Cs2PdCl6 in Fm-3m
functional: r2SCAN+rVV10
unit cell volume (36 atoms): 1036 Å³